DFT results

tetragonal Co2MgNi2Zr in P-4m2, tetragonal (2/2 superlattice) was studied in PBEsol+DMFT, where its electronic heat capacity coefficient γ equals 33.852 mJ/(mol K²).
orthorhombic FeHfPb in Pnma, orthorhombic was studied in PBEsol+DMFT, where its electronic heat capacity coefficient γ equals 7.179 mJ/(mol K²).
orthorhombic Co2Ni3Ru2 in Cmmm, orthorhombic was studied in PBEsol+DMFT, where its electronic heat capacity coefficient γ equals 87.15 mJ/(mol K²).
Within PBEsol+DMFT, orthorhombic GeLiNi2 in Immm, orthorhombic is found to have an electronic heat capacity coefficient γ of 6.860 mJ/(mol K²).
tetragonal Co5CrCu2 in I4/mmm, tetragonal was studied in PBEsol+DMFT, where its electronic heat capacity coefficient γ equals 66.928 mJ/(mol K²).
Within PBEsol+DMFT, hexagonal CaGe2Rh3 in P6/mmm, hexagonal is found to have an electronic heat capacity coefficient γ of 4.494 mJ/(mol K²).
orthorhombic As2HfNi (001) in Pnma, orthorhombic (thickness t = 13.0 Å) was studied in PBEsol+DMFT, where its electronic heat capacity coefficient γ equals 8.428 mJ/(mol K²).
Within PBEsol+DMFT, V2RhSi2 in P4/mbm is found to have an electronic heat capacity coefficient γ of 12.705 mJ/(mol K²).
hexagonal NTi in P-6m2, hexagonal was studied in PBEsol+DMFT, where its electronic heat capacity coefficient γ equals 8.774 mJ/(mol K²). Experimentally, NTi (Fm-3m) has a Sommerfeld coefficient of 2.5 mJ/(mol K²) (low-temperature specific heat).
hexagonal Co3N in P-6m2, hexagonal was studied in PBEsol+DMFT, where its electronic heat capacity coefficient γ equals 62.64 mJ/(mol K²).
Within PBEsol+DMFT, monoclinic GaNi2S3 in Cm, monoclinic (Imm2-ordered) is found to have an electronic heat capacity coefficient γ of 25.014 mJ/(mol K²).
Within PBEsol+DMFT, Cu3SeF8 in C222 is found to have an electronic heat capacity coefficient γ of 45.01 mJ/(mol K²).
tetragonal Hf2NbSb in P4/mmm, tetragonal was studied in PBEsol+DMFT, where its electronic heat capacity coefficient γ equals 5.912 mJ/(mol K²).
Within PBEsol+DMFT, tetragonal Te3Ti in P4/mmm, tetragonal is found to have an electronic heat capacity coefficient γ of 90.76 mJ/(mol K²).
Within PBEsol+DMFT, a (110) film of TiV2 (about 9 Å thick, with Sc for the outermost Ti) is found to have an electronic heat capacity coefficient γ of 15.891 mJ/(mol K²).
Within PBEsol+DMFT, tetragonal FeIr3Ta4 in I4/mmm, tetragonal is found to have an electronic heat capacity coefficient γ of 18.752 mJ/(mol K²).
Within PBEsol+DMFT, tetragonal Al3CuRu in I4mm, tetragonal (+6.75% [110]/[001] shear strain) is found to have an electronic heat capacity coefficient γ of 3.155 mJ/(mol K²).
Within PBEsol+DMFT, cubic MgNi3S4 in P-43m, cubic (+4.5% [001]/[110] shear strain) is found to have an electronic heat capacity coefficient γ of 22.280 mJ/(mol K²).
rhombohedral AgAl4Co2 (11-20) in R3m, rhombohedral (thickness t = 5.6 Å) was studied in PBEsol+DMFT, where its electronic heat capacity coefficient γ equals 55.097 mJ/(mol K²).
hexagonal Ge2NbW in P-6m2, hexagonal was studied in PBEsol+DMFT, where its electronic heat capacity coefficient γ equals 6.556 mJ/(mol K²).
Within PBEsol+DMFT, orthorhombic Co5Pd3 in Amm2, orthorhombic is found to have an electronic heat capacity coefficient γ of 238.40 mJ/(mol K²).
Hf3Ru4Al in R-3m was studied in PBEsol+DMFT, where its electronic heat capacity coefficient γ equals 7.008 mJ/(mol K²).
orthorhombic Ga3HfRh6Zr2 in Immm, orthorhombic (under 7.5 GPa) was studied in PBEsol+DMFT, where its electronic heat capacity coefficient γ equals 7.86 mJ/(mol K²).
Within PBEsol+DMFT, tetragonal FeNbV in P4/mmm, tetragonal (1/1 superlattice) is found to have an electronic heat capacity coefficient γ of 19.683 mJ/(mol K²).